DFT-r2SCAN run on hexagonal Cr3 Hf2 Re1 (space group P63/mmc) finished: volume of the unit cell (12 atoms) = 185.3 Å³
DFT-r2SCAN run on TmZn (space group Pm-3m) finished: volume of the unit cell (Z = 1) = 44.10 Å³, volume per atom = 22.05 Å³
r2SCAN+D3(BJ)-ATM run on tetragonal B2 Mg1 N4 Si1 (space group I-42m) finished: volume of the unit cell (Z = 2) = 128.1 Å³
CAM-B3LYP+SOC run on rhombohedral Al1 Ga3 P2 Sb2 (space group R3m) finished: volume of the unit cell (hexagonal axes) = 588.7 Å³, number of formula units Z = 3
DFT-r2SCAN run on tetragonal Ba1 Mo2 Nb2 O12 Sr3 (space group P-4) finished: volume of the unit cell = 264.0 Å³, number of formula units Z = 1
SevenNet-0 (machine-learned potential) run on cubic Ag1 Al1 Co1 Ru1 (space group F-43m) finished: volume of the unit cell (Z = 4) = 231.6 Å³
DFT-PBEsol run on tetragonal Ca3 Cu2 Fe1 N4 (space group P-4m2) finished: volume of the unit cell = 135.8 Å³, number of formula units Z = 1, volume per atom = 13.58 Å³
DFT-r2SCAN run on monoclinic Ga1 K2 N4 Na2 V1 (space group P21/c) finished: volume of the unit cell = 615.2 Å³, number of formula units Z = 4, volume per atom = 15.38 Å³
DFT-r2SCAN run on tetragonal Na4 S4 Ti1 (space group P-421c) finished: volume of the unit cell = 411.5 Å³, number of formula units Z = 2
DFT-PBEsol run on Mg2PdZn (space group P4/mmm) finished: volume of the unit cell = 65.34 Å³, number of formula units Z = 1
DFT-r2SCAN run on TiPd8Sb2 (space group C2/m) finished: volume of the unit cell = 358.6 Å³, number of formula units Z = 2
r2SCAN+rVV10 run on monoclinic Cd1 Mg1 S2 (space group P2/m) finished: volume of the unit cell = 195.8 Å³, number of formula units Z = 2
r2SCAN+rVV10 run on orthorhombic Ba1 Mg1 Se2 (space group Cmcm) finished: volume of the unit cell (Z = 4) = 469.8 Å³, volume per atom = 29.36 Å³
DFT-r2SCAN run on Ag2CrSi (space group P4mm) finished: volume of the unit cell (Z = 19) = 1121 Å³, volume per atom = 14.75 Å³
r2SCAN+rVV10 run on hexagonal B1 O3 P1 Sr3 (space group P63/mmc) finished: volume of the unit cell (16 atoms) = 301.6 Å³
DFT (LDA) run on cubic Pt7 Sb1 (space group Fm-3m) finished: volume of the unit cell (Z = 4) = 494.8 Å³
r2SCAN+SOC run on YIr2GaSi (space group P4/nmm) finished: volume of the unit cell (Z = 2) = 170.8 Å³
DFT-PBEsol run on BaTiS3 (space group Pm-3m) finished: volume of the unit cell = 107.6 Å³, number of formula units Z = 1
SevenNet-l3i5 (machine-learned potential) run on CdZn2STe2 (space group Imm2) finished: volume of the unit cell = 339.5 Å³, number of atoms in the cell = 12
DFT-r2SCAN run on rhombohedral Hf3 Mn1 Se6 (space group R-3) finished: volume of the unit cell (hexagonal axes, 30 atoms) = 687.9 Å³, volume per atom = 22.93 Å³
DFT-r2SCAN run on cubic C3 La4 (space group I-43d) finished: volume of the unit cell (Z = 4) = 615.7 Å³
DFT-PBEsol run on orthorhombic CaB2O4 (calcium metaborate) (space group Pbcn) finished: volume of the unit cell = 306.0 Å³, number of formula units Z = 4
WC run on AgCu2Al (space group F-43m) finished: volume of the unit cell = 217.5 Å³, number of atoms in the cell = 16
optB86b-vdW run on olivine-type cadmium orthogermanate (space group Pnma) finished: volume of the unit cell = 388.9 Å³, number of atoms in the cell = 28
PET-OMat-S (machine-learned potential) run on trigonal C4 Mo1 Si2 W1 (space group P3m1) finished: volume of the unit cell = 92.85 Å³, number of formula units Z = 1
DFT-PBEsol run on cubic Cs1 H6 Mn1 Na1 (space group F-43m) finished: volume of the unit cell (Z = 4) = 567.7 Å³
DFT-r2SCAN run on NaGaSTe (space group Cc) finished: volume of the unit cell (16 atoms) = 442.9 Å³
DFT-PBEsol run on monoclinic Co3 Cu7 (space group C2/m) finished: volume of the unit cell = 222.0 Å³, number of formula units Z = 2
DFT-PBEsol run on tetragonal Ag2 Al2 Sr1 (space group I4/mmm) finished: volume of the unit cell = 217.2 Å³, number of formula units Z = 2
PET-MAD-S 1.6 (machine-learned potential) run on RbClF (space group I4/mmm) finished: volume of the unit cell = 295.8 Å³, number of formula units Z = 4, volume per atom = 24.65 Å³
WC run on FeVP2O8F2 (space group P-1) finished: volume of the unit cell (14 atoms) = 159.5 Å³, volume per atom = 11.39 Å³
DFT-HSE06 run on cubic C1 Hf3 Mo1 N3 (space group Pm-3m) finished: volume of the unit cell (8 atoms) = 92.18 Å³